DFT results

With DFT-r2SCAN, we obtain for VMnP(101) [Pnma, no. 62] a vacuum work function of 4.36 eV. Calculations on D03 Fe3Ga(331) with DFT-r2SCAN yield a vacuum work function of 4.32 eV. Calculations on TiB(112) [Pnma, no. 62] with DFT-r2SCAN yield a vacuum work function of 3.79 eV. Calculations on SrPd2GaAl(101) [P4/nmm, no. 129] (outermost layer PdGa, subsurface PdAl) with DFT-r2SCAN yield a vacuum work function of 4.37 eV. Calculations on Y5Ge3(0001) [P63/mcm, no. 193] with DFT-r2SCAN yield a vacuum work function of 2.34 eV. Calculations on ScMnSi(11-20) [P-62m, no. 189] (outermost layer 2 Mn, subsurface 3 Si) with DFT-r2SCAN yield a vacuum work function of 3.83 eV. Calculations on Pd2AuTe6(2-1-11) [P-31m, no. 162] with optB86b-vdW yield a vacuum work function of 5.16 eV. With BEEF-vdW, we obtain for the (101) surface of Ru4CuAl5 [P4/mmm] (11.8 Å film) a vacuum work function of 4.13 eV. Calculations on FeCo3Si4(01-12) [R3, no. 146] (outermost layer Si, subsurface CoSi and Co) with DFT-r2SCAN yield a vacuum work function of 5.04 eV. Calculations on C15 GdAl2(111) (outermost layer half a plane of Gd, subsurface 3 Al) with DFT-r2SCAN yield a vacuum work function of 2.80 eV. Calculations on MnGe(30-31) [P6/mmm, no. 191] with DFT-r2SCAN yield a vacuum work function of 4.52 eV. Calculations on Pr3InO(111) [Pm-3m, no. 221] (outermost layer Pr3In, subsurface O) with DFT-r2SCAN yield a vacuum work function of 3.13 eV. With DFT-r2SCAN, we obtain for the (001) surface of SmCoGe2 [Immm] (no spin) a vacuum work function of 2.65 eV. Calculations on Pd2AsTe(11-20) [P-6m2, no. 187] (9.9 Å film) with optB86b-vdW yield a vacuum work function of 4.94 eV. With DFT-r2SCAN, we obtain for Mg(NO3)3(100) [Cc, no. 9] (outermost layer O, subsurface N) a vacuum work function of 8.02 eV. With DFT-r2SCAN, we obtain for the (010) surface of Mg2Ag5 [C2/c] a vacuum work function of 4.19 eV. With AM05, we obtain for Ba3Ag2Sn2(010) [C2/m, no. 12] (4.9 Å film) a vacuum work function of 0.57 eV. Calculations on a (100) film of Rh3Pt7 (about 14 Å thick ({110} on the underlying cubic axes), with Pd for the outermost Pt) with DFT-HSE06 yield a vacuum work function of 4.67 eV. With DFT-r2SCAN, we obtain for Fe2Pd(100) [Fd-3m, no. 227] a vacuum work function of 4.08 eV. With DFT-r2SCAN, we obtain for the (111) surface of B2 ScRu [Pm-3m] (ending in half a plane of Ru over Sc) a vacuum work function of 3.81 eV. Calculations on the (103) surface of Er2RuIr [P4/mmm] with DFT-r2SCAN yield a vacuum work function of 3.63 eV. Calculations on HfTiTaPd(110) [P4mm, no. 99] (11.4 Å film) with WC yield a vacuum work function of 4.17 eV. Calculations on the (100) surface of PdSb2 [Pa-3] (ending in Sb over Pd) with DFT-r2SCAN yield a vacuum work function of 4.57 eV. With DFT-HSE06, we obtain for the (100) surface of YNi2Al2 [I4/mmm] (3.9 Å film) a vacuum work function of 4.01 eV. With DFT-PBEsol, we obtain for BaLa4(101) [I4/mmm, no. 139] (11.0 Å film) a vacuum work function of 2.81 eV. Calculations on Y5Ni2Bi(001) [I4/mcm, no. 140] (outermost layer Bi, subsurface 2 Y) with DFT-r2SCAN yield a vacuum work function of 4.50 eV. Calculations on Mo2CrRuN4(10-10) [P-3m1, no. 164] (9.7 Å film) with DFT-PBEsol (remark: doubtful) yield a vacuum work function of 4.85 eV. Calculations on VFeSi(140) [P-62m, no. 189] with DFT-r2SCAN yield a vacuum work function of 4.44 eV. With DFT-PBEsol, we obtain for a (001) film of NiCu3 (about 13 Å thick ({10-10} on the underlying hexagonal axes), with In for the outermost Cu) a vacuum work function of 4.19 eV. With DFT-HSE06, we obtain for MgCu2In(110) [Fm-3m, no. 225] (4.4 Å film) (remark: doubtful) a vacuum work function of 4.01 eV. Calculations on GaSnO2(01-12) [R-3m, no. 166] with DFT-r2SCAN yield a vacuum work function of 4.07 eV. Calculations on Ta2SiO6(110) [P42/mnm, no. 136] with DFT-r2SCAN yield a vacuum work function of 3.50 eV.